Calculations on chromium plutonium sulfide (Cr2Pu5S12) (space group C2/m, no. 12) with r2SCAN yield a m(Cr) of 2.64 μB.